First-principles data

Within r2SCAN+rVV10, wurtzite GaSb in P63mc is found to have a maximum eigenvalue of the hole effective-mass tensor of 0.59 m0, a splitting between the top two valence bands at the VBM of 0.00 eV, a minimum interband spacing to the next-higher band over near-edge electron states of 0.08 eV, a minimum splitting between the top two valence bands near the VBM of 0.00 eV, a mean effective mass m* of the heavier charge carrier of 0.40 m0 and a contrast between electron and hole directions of 5.9. Measurements on GaSb (F-43m) find a hole mass of 0.28 m_e.

InCr3Se6 in R-3 was studied in r2SCAN meta-GGA, where its maximum eigenvalue of the hole effective-mass tensor equals 1.26 m0, its splitting between the top two valence bands at the VBM equals 0.30 eV, its minimum interband spacing to the next-higher band over near-edge electron states equals 0.66 eV and its minimum splitting between the top two valence bands near the VBM equals 0.20 eV.

Within r2SCAN+rVV10, Ge$_{3}$Te$_{2}$I$_{2}$ in No. 166 is found to have a maximum eigenvalue of the hole effective-mass tensor of 1.69 m0, a splitting between the top two valence bands at the VBM of 0.89 eV, a minimum interband spacing to the next-higher band over near-edge electron states of 0.00 eV and a minimum splitting between the top two valence bands near the VBM of 0.51 eV.

Within r2SCAN meta-GGA, Bi$_{2}$GeO$_{5}$ in No. 36 is found to have a maximum eigenvalue of the hole effective-mass tensor of 6.01 m0, a splitting between the top two valence bands at the VBM of 0.49 eV, a minimum interband spacing to the next-higher band over near-edge electron states of 1.10 eV and a minimum splitting between the top two valence bands near the VBM of 0.26 eV.